First-principles data

compound  space group  method  result
LiNpCl6  C2/m  r2SCAN+rVV10  sizes of spin moments (with spin-orbit coupling, Np) 1.98 μB
Am2Hf2O7 pyrochlore  -  DFT (r2SCAN)  sizes of spin moments (with spin-orbit coupling, Am) 5.24 μB; net spin moment (with spin-orbit coupling) 11.70 μB per formula unit
Co2PuCl8  P-1  r2SCAN+U+rVV10  sizes of spin moments (with spin-orbit coupling, Co) 2.67 μB; sizes of spin moments (with spin-orbit coupling, Pu) 3.71 μB; net spin moment (with spin-orbit coupling) 3.85 μB per formula unit
Rb2NpI4Cl2  C2/m  r2SCAN+U  sizes of spin moments (with spin-orbit coupling, Np) 2.79 μB
KAgPuCl6  P-31c  r2SCAN+U  sizes of spin moments (with spin-orbit coupling, Pu) 3.70 μB; net spin moment (with spin-orbit coupling) 3.86 μB per formula unit
Y6PuO12  R-3  DFT (r2SCAN)  sizes of spin moments (with spin-orbit coupling, Pu) 1.87 μB; net spin moment (with spin-orbit coupling) 1.87 μB per formula unit
Mn2(TeO3)Br2  P2_1/m  r2SCAN+U+rVV10  sizes of spin moments (with spin-orbit coupling, Mn) 4.17 μB
Na3Cr2PuS6  C2/m  DFT (r2SCAN)  sizes of spin moments (with spin-orbit coupling, Cr) 2.89 μB; sizes of spin moments (with spin-orbit coupling, Pu) 4.46 μB; net spin moment (with spin-orbit coupling) 10.85 μB per formula unit
Gd2Ti2O5Te2  I4/mmm  r2SCAN+rVV10  sizes of spin moments (with spin-orbit coupling, Gd) 6.87 μB
Sc2FeSn2  C2/m  DFT (r2SCAN)  sizes of spin moments (with spin-orbit coupling, Fe) 2.55 μB
Sr2Am(PO4)2  R-3m  DFT (r2SCAN)  sizes of spin moments (with spin-orbit coupling, Am) 6.26 μB; net spin moment (with spin-orbit coupling) 6.87 μB per formula unit
VWPt4  P4/mmm  DFT (r2SCAN)  sizes of spin moments (with spin-orbit coupling, V) 1.27 μB
Ni2Pt8Au  C2/m  DFT (r2SCAN)  sizes of spin moments (with spin-orbit coupling, Ni) 1.10 μB; sizes of spin moments (with spin-orbit coupling, Pt) 0.22 μB; net spin moment (with spin-orbit coupling) 3.77 μB per formula unit
RhPd5Au6  Immm  DFT (r2SCAN)  sizes of spin moments (with spin-orbit coupling, Rh) 1.03 μB; net spin moment (with spin-orbit coupling) 1.68 μB per formula unit
FeCo4Ir15  P4/mmm  DFT (r2SCAN)  sizes of spin moments (with spin-orbit coupling, Fe) 3.21 μB; sizes of spin moments (with spin-orbit coupling, Co) 2.03 μB
VPd4Au  Pmmm  DFT (r2SCAN)  sizes of spin moments (with spin-orbit coupling, V) 1.53 μB
Rb3Pb2PuS6  C2/m  r2SCAN+rVV10  sizes of spin moments (with spin-orbit coupling, Pu) 3.36 μB
Ga2CrNpO8  Cmmm  DFT (r2SCAN)  sizes of spin moments (with spin-orbit coupling, Cr) 1.68 μB; sizes of spin moments (with spin-orbit coupling, Np) 1.00 μB
RaLa2Mn2O7  I4/mmm  r2SCAN+U  sizes of spin moments (with spin-orbit coupling, Mn) 3.53 μB; net spin moment (with spin-orbit coupling) 8.00 μB per formula unit
MnNi6Sn  P-6m2  DFT (r2SCAN)  sizes of spin moments (with spin-orbit coupling, Mn) 3.78 μB; sizes of spin moments (with spin-orbit coupling, Ni) 0.55 μB; net spin moment (with spin-orbit coupling) 6.79 μB per formula unit
Li3NpV2S6  C2/m  DFT (r2SCAN)  sizes of spin moments (with spin-orbit coupling, Np) 2.85 μB; sizes of spin moments (with spin-orbit coupling, V) 1.98 μB
USnN  P4/nmm  DFT (r2SCAN)  sizes of spin moments (with spin-orbit coupling, U) 1.39 μB; net spin moment (with spin-orbit coupling) 1.72 μB per formula unit
Ca2CoIr  R3m  r2SCAN+rVV10  sizes of spin moments (with spin-orbit coupling, Co) 1.56 μB; sizes of spin moments (with spin-orbit coupling, Ir) 0.40 μB
Ti2RhAu  P4/mmm  DFT (r2SCAN)  sizes of spin moments (with spin-orbit coupling, Ti) 0.59 μB
BaBiPuO6  P-31c  DFT (r2SCAN)  sizes of spin moments (with spin-orbit coupling, Pu) 1.09 μB
HgVBr3  P-1  r2SCAN+U+rVV10  sizes of spin moments (with spin-orbit coupling, V) 1.89 μB; net spin moment (with spin-orbit coupling) 2.03 μB per formula unit
Fe2Ni5Pt5  C2/m  DFT (r2SCAN)  sizes of spin moments (with spin-orbit coupling, Fe) 3.31 μB; sizes of spin moments (with spin-orbit coupling, Ni) 0.86 μB; net spin moment (with spin-orbit coupling) 12.17 μB per formula unit
PbCd2Ni6Te3O18  P6_3/m  r2SCAN+U  sizes of spin moments (with spin-orbit coupling, Ni) 1.68 μB
Sr3FeTa2O9  C2/m  r2SCAN+U  sizes of spin moments (with spin-orbit coupling, Fe) 3.46 μB
KTlPaCl6  P-31c  r2SCAN+rVV10  sizes of spin moments (with spin-orbit coupling, Pa) 0.86 μB; net spin moment (with spin-orbit coupling) 0.93 μB per formula unit
EuSn3  Pm-3m  DFT (r2SCAN)  sizes of spin moments (with spin-orbit coupling, Eu) 6.79 μB
Ba3MnHf2O9  P-3m1  r2SCAN+U  sizes of spin moments (with spin-orbit coupling, Mn) 2.67 μB